First-principles data

With r²SCAN, we obtain for orthorhombic Ge3Se2Te (Pnma) a density of 5.25 g/cm³, an energy above competing phases of 56 meV/atom and a cohesive energy of 3.29 eV/atom.

Calculations on YZr5Al4 (P4/mmm) with r²SCAN yield a density of 5.231 g/cm³, a mean distance to the nearest neighbour of 2.983 Å, a lattice constant a of 3.059 Å, a lattice constant c of 22.15 Å and a mean distance from the Zr site to its first shell of neighbours of 2.984 Å.

With r2SCAN+U, we obtain for Cu3Mg(OH)6Cl2 (R-3m) a density of 3.42 g/cm³ and an energy above competing phases of -18 meV/atom.

With r²SCAN, we obtain for orthorhombic CrN8Ti15 (Imm2) (ISPIN = 1) a density of 5.05 g/cm³, a cohesive energy of 6.05 eV/atom and a states at Fermi level of 0.483 per eV per atom.

Calculations on KNb2AsS2 (P-6m2) with r2SCAN+rVV10 yield a density of 5.29 g/cm³, an energy above competing phases of 14 meV/atom, a cohesive energy of 5.16 eV/atom and a states at Fermi level of 0.21 per eV per atom.

Calculations on tetradymite-type Bi2Se2Te with vdW-DF-cx yield a density of 7.76 g/cm³ and an energy above competing phases of 36 meV/atom. Measurements on Bi2Se2Te (R-3m) find a density of 7.94 g/cm³ (skippenite, calculated from X-ray cell).

With r2SCAN+rVV10, we obtain for Cu2AlBS4 (I-4) a density of 3.80 g/cm³, an energy above competing phases of 12 meV/atom and a cohesive energy of 4.53 eV/atom.

Calculations on tetragonal Pt5ScSi (P4/mmm) with r²SCAN yield a density of 15.90 g/cm³, an energy above competing phases of -26 meV/atom, a cohesive energy of 6.32 eV/atom and a states at Fermi level of 0.31 per eV per atom.

Calculations on rhombohedral ordered SnTe0.75S0.25 (R3m) with r2SCAN+rVV10 yield a density of 5.89 g/cm³, an energy above competing phases of 46 meV/atom, a cohesive energy of 3.32 eV/atom and a states at Fermi level of 0.02 per eV per atom.

Calculations on PdTl2As (R3m) with r2SCAN+rVV10 yield a density of 9.63 g/cm³, an energy above competing phases of 39 meV/atom, a cohesive energy of 3.22 eV/atom and a states at Fermi level of 0.24 per eV per atom.

With r²SCAN, we obtain for trigonal Al6CoCu2Ir (P-3m1) (33% unlike-species pairs, P-3m1 ordering) a density of 6.154 g/cm³, a mean distance to the nearest neighbour of 2.432 Å, a lattice constant a of 4.096 Å and a lattice constant c of 20.06 Å.

With r²SCAN, we obtain for orthorhombic C2Mn2Mo (Cmcm) a density of 7.11 g/cm³, a cohesive energy of 5.48 eV/atom and a states at Fermi level of 0.455 per eV per atom.